We ran r2SCAN on Mo5 Pt2 W1 (C2/m, no. 12) and found that its volume is 15.6 Å³ per atom. When BaSiO3 (C2/c) is calculated with HSE06, the calculated bandgap energy is 6.28 eV. When Cu1 Eu1 O1 Se1 (P4/nmm, no. 129) is calculated with r2SCAN, the principal component of the electric field gradient at the copper site is 1.58 ×10²¹ V/m², the asymmetry parameter of the electric field gradient at Cu is 0.00, the Cu quadrupolar coupling constant CQ (absolute value) is 8.40 MHz, the highest nuclear quadrupole resonance frequency of copper is 4.20 MHz, the principal component of the electric field gradient at the oxygen site is -0.18 ×10²¹ V/m² and the asymmetry parameter of the electric field gradient at O is 0.00. We ran r2SCAN on the (110) facet of cesium 5-azidotetrazolate (CsCN7) (P2_12_12_1, no. 19) (outermost layer N, subsurface N (out of CsN), 2 N (out of CN4), 2 N (out of 3 N), C, CsN, N (out of 3 N), CN2 (out of CN4), Cs (out of CsN), N and N) and found that its E − E_VBM of occupied surface states is 0.11 eV and its tensile surface stress τ averaged over in-plane directions is 0.1 N/m. We ran r2SCAN on gallium(III) phosphide (GaP) and found that its r2SCAN-BTE phonon thermal conductivity at 300 K, maximised over all directions is 102.09 W m-1 K-1 and its relative increase in r²SCAN κ_lat at T = 300 K on removing phonon-isotope scattering is 10.75 %. When C2/m MnPS3(001) on Pnma GdAlO3(110) is calculated with r²SCAN+rVV10, the separation work is 0.367 J m⁻², the d_min (film–substrate) is 2.91 Å and the interface dipole barrier is -0.576 eV. We ran r²SCAN+SOC on conduction electrons in In1 S1 Se1 Y1 (P-6m2, no. 187) (remark: The undoped crystal's own electrons and holes change the coefficient by 10 μV/K or more up to 10¹⁸ per cm³ at 900 K, and the second set's often at heavier doping and lower temperature too. Those values hang on the gap, and on giving electrons and holes the same relaxation time. r2SCAN usually makes a gap too narrow. HSE06 gives these bands a gap of 1.16 eV) and found that its absolute Seebeck coefficient S(T = 900 K) at doping level N = 1e+18 cm⁻³ is -507 μV/K, its absolute Seebeck coefficient S(T = 900 K) at doping level N = 1e+19 cm⁻³ is -521 μV/K, its absolute Seebeck coefficient S(T = 900 K) at doping level N = 1e+20 cm⁻³ is -334 μV/K and its absolute Seebeck coefficient S(T = 900 K) at doping level N = 1e+21 cm⁻³ is -171 μV/K. When Ga2 Mn1 (P4/mmm, no. 123) is calculated with r2SCAN, the formation energy from the elements is -0.16 eV per atom. When C12H16FNO4 (P-1, no. 2) is calculated with r²SCAN+rVV10, the energy separation ΔE to the next valence band is 0.02 eV. We ran r2SCAN on Co1 Sb1 Y2 (P2_1/m, no. 11) and found that its ρλ product along the least favorable axis is 103 ×10⁻¹⁶ Ω m². When C13H10BrNO2 (P-1, no. 2) is calculated with r²SCAN+rVV10, the hull distance is 234 meV per atom, the cohesion energy is 5.18 eV per atom and the density ρ is 1.77 g/cm^3. We ran PBEsol on a neutral Mo-on-Co antisite defect in Co3 Mo1 Rh3 Ta1 (P-6m2, no. 187) (24-atom cell) and found that its N(E) within ~0.4 eV of EF is 0.941 states/eV per atom, its net μ_spin per cell is 0.000 μ_B and its maximum local spin moment is 0.000 μ_B.